Simulation summary

At the DFT (r2SCAN) level, NiRhPtSn in F4̄3m shows a mean Bader charge (Ni) of 0.26 e, a mean Bader charge (Rh) of -0.42 e, a mean Bader charge (Pt) of -0.83 e and a mean Bader charge (Sn) of 0.99 e. According to DFT (r2SCAN), Sc4GaAl3 in R-3m has a mean Bader charge (Sc) of 1.30 e, a mean Bader charge (Ga) of -1.50 e and a mean Bader charge (Al) of -1.23 e. According to DFT (r2SCAN), Ca₂Ir₃PdGa₄ in P4̄m2 has a mean Bader charge (Ca) of 1.46 e, a mean Bader charge (Ir) of -1.37 e, a mean Bader charge (Pd) of -0.60 e and a mean Bader charge (Ga) of 0.45 e. According to DFT (r2SCAN), ScZrFeCo in F4̄3m has a mean Bader charge (Sc) of 1.43 e, a mean Bader charge (Zr) of 1.22 e, a mean Bader charge (Fe) of -1.30 e and a mean Bader charge (Co) of -1.35 e. At the r²SCAN+rVV10 level, Sb₂TeSe₂ in R3m shows a mean Bader charge (Sb) of 0.85 e, a mean Bader charge (Te) of -0.30 e and a mean Bader charge (Se) of -0.70 e. According to DFT (r2SCAN), Ba(BF4)3 in P63/m has a mean Bader charge (Ba) of 1.82 e, a mean Bader charge (B) of 2.52 e and a mean Bader charge (F) of -0.78 e. According to DFT (r2SCAN), Ga₄Se₃ in Pnnm has a mean Bader charge (Ga) of 0.62 e and a mean Bader charge (Se) of -0.83 e. At the DFT (r2SCAN) level, Mo₂Mn₄Zn₃C₃ in C2/c shows a mean Bader charge (Mo) of 0.98 e, a mean Bader charge (Mn) of 0.77 e, a mean Bader charge (Zn) of -0.24 e and a mean Bader charge (C) of -1.45 e. At the DFT (r2SCAN) level, ScMn2Pd9 in P4/mmm shows a mean Bader charge (Sc) of 1.67 e, a mean Bader charge (Mn) of 0.97 e and a mean Bader charge (Pd) of -0.40 e. According to DFT (r2SCAN), TiPdGe in P63mc has a mean Bader charge (Ti) of 1.43 e, a mean Bader charge (Pd) of -1.04 e and a mean Bader charge (Ge) of -0.39 e. At the DFT (r2SCAN) level, SrIrIn₃ in Imma shows a mean Bader charge (Sr) of 1.35 e, a mean Bader charge (Ir) of -1.42 e and a mean Bader charge (In) of 0.02 e. At the r²SCAN+U+rVV10 level, K₂Cu₂MnCl₆ in C2/m shows a mean Bader charge (K) of 0.88 e, a mean Bader charge (Cu) of 0.59 e, a mean Bader charge (Mn) of 1.45 e and a mean Bader charge (Cl) of -0.73 e. At the DFT (r2SCAN) level, Y₃Fe₇Cu₂ in R3̄m shows a mean Bader charge (Y) of 1.51 e, a mean Bader charge (Fe) of -0.47 e and a mean Bader charge (Cu) of -0.63 e. According to DFT (r2SCAN), Sr₃MgOs₂O₉ in P3̄m1 has a mean Bader charge (Sr) of 1.64 e, a mean Bader charge (Mg) of 1.77 e, a mean Bader charge (Os) of 2.32 e and a mean Bader charge (O) of -1.26 e. According to r²SCAN+rVV10, CaGa₂Br₈ in C2/m has a mean Bader charge (Ca) of 1.57 e, a mean Bader charge (Ga) of 1.40 e and a mean Bader charge (Br) of -0.55 e. According to r²SCAN+rVV10, Hg₃Se₂S in Cc has a mean Bader charge (Hg) of 0.48 e, a mean Bader charge (Se) of -0.43 e and a mean Bader charge (S) of -0.58 e. According to DFT (r2SCAN), Ba3Au2Al7 in R-3m has a mean Bader charge (Ba) of 1.07 e, a mean Bader charge (Au) of -2.13 e and a mean Bader charge (Al) of 0.15 e. According to DFT (r2SCAN), AgScGeS₃ in Cmcm has a mean Bader charge (Ag) of 0.35 e, a mean Bader charge (Sc) of 1.87 e, a mean Bader charge (Ge) of 0.89 e and a mean Bader charge (S) of -1.04 e. At the r²SCAN+rVV10 level, CsPdHBr₆ in P1̄ shows a mean Bader charge (Cs) of 0.86 e, a mean Bader charge (Pd) of 0.70 e, a mean Bader charge (H) of 0.28 e and a mean Bader charge (Br) of -0.31 e. According to DFT (r2SCAN), Y₆RhAg₅ in Cmmm has a mean Bader charge (Y) of 1.59 e, a mean Bader charge (Rh) of -2.16 e and a mean Bader charge (Ag) of -1.48 e. According to r²SCAN+U, Cu2Al6O5(BO3)4 in Cm has a mean Bader charge (Cu) of 1.25 e, a mean Bader charge (Al) of 2.59 e, a mean Bader charge (B) of 2.43 e and a mean Bader charge (O) of -1.63 e. At the r²SCAN+rVV10 level, Hg2BeTe3 in Cmc21 shows a mean Bader charge (Hg) of 0.18 e, a mean Bader charge (Be) of 1.55 e and a mean Bader charge (Te) of -0.63 e. At the r²SCAN+rVV10 level, Y4MnSe7 in Cm shows a mean Bader charge (Y) of 1.96 e, a mean Bader charge (Mn) of 1.21 e and a mean Bader charge (Se) of -1.29 e. At the DFT (r2SCAN) level, YCuSeS in P3m1 shows a mean Bader charge (Y) of 1.97 e, a mean Bader charge (Cu) of 0.44 e, a mean Bader charge (Se) of -1.13 e and a mean Bader charge (S) of -1.28 e. At the DFT (r2SCAN) level, HfZrCo₄B₄ in P4/mmm shows a mean Bader charge (Hf) of 1.88 e, a mean Bader charge (Zr) of 1.82 e, a mean Bader charge (Co) of -0.26 e and a mean Bader charge (B) of -0.67 e. At the DFT (r2SCAN) level, Ba4MgTa10O30 in Imm2 shows a mean Bader charge (Ba) of 1.65 e, a mean Bader charge (Mg) of 1.78 e, a mean Bader charge (Ta) of 3.06 e and a mean Bader charge (O) of -1.30 e. According to DFT (r2SCAN), V₂GaGe₂ in Cmce has a mean Bader charge (V) of 0.77 e, a mean Bader charge (Ga) of -0.35 e and a mean Bader charge (Ge) of -0.59 e. At the DFT (r2SCAN) level, Mg5WIr6 in Immm shows a mean Bader charge (Mg) of 1.62 e, a mean Bader charge (W) of 1.26 e and a mean Bader charge (Ir) of -1.56 e. According to DFT (r2SCAN), FeNi₉Ga₂ in P4/mmm has a mean Bader charge (Fe) of 0.53 e, a mean Bader charge (Ni) of -0.16 e and a mean Bader charge (Ga) of 0.45 e. At the DFT (r2SCAN) level, Zr₂Pd₃Cu₄ in C2/m shows a mean Bader charge (Zr) of 1.69 e, a mean Bader charge (Pd) of -0.78 e and a mean Bader charge (Cu) of -0.26 e. According to DFT (r2SCAN), Y₃GaSi in Cmmm has a mean Bader charge (Y) of 1.26 e, a mean Bader charge (Ga) of -1.89 e and a mean Bader charge (Si) of -1.91 e. According to DFT (r2SCAN), Yb₂(CN₂)₃ in R3̄c has a mean Bader charge (Yb) of 2.12 e, a mean Bader charge (C) of 1.82 e and a mean Bader charge (N) of -1.62 e.